{"formula": "alpha-niobium hemicarbide", "sg": "Pnma, no. 62", "case": "holes", "xc": "r2SCAN with spin–orbit coupling", "remark": "The undoped crystal's own electrons and holes change the coefficient by 10 μV/K or more up to 10²¹ per cm³ at 300 K, up to 10²¹ at 600 K and up to 10²¹ at 900 K, and the second set's often at heavier doping and lower temperature too. Those values, of which some even have their sign reversed, hang on the overlap, and on giving electrons and holes the same relaxation time. r2SCAN can close a real gap", "Seebeck coefficient at 300 K (doping 1e+18 per cm³) [μV/K]": -29, "Seebeck coefficient at 300 K (doping 1e+19 per cm³) [μV/K]": -29, "Seebeck coefficient at 300 K (doping 1e+20 per cm³) [μV/K]": -28, "Seebeck coefficient at 300 K (doping 1e+21 per cm³) [μV/K]": -23}
{"formula": "TaBiBa₂O₆", "sg": "C2/m, no. 12", "case": "holes", "xc": "HSE06 with spin–orbit coupling", "Seebeck coefficient at 300 K (doping 1e+18 per cm³) [μV/K]": 479, "Seebeck coefficient at 300 K (doping 1e+19 per cm³) [μV/K]": 287, "Seebeck coefficient at 300 K (doping 1e+20 per cm³) [μV/K]": 125, "Seebeck coefficient at 300 K (doping 1e+21 per cm³) [μV/K]": 40}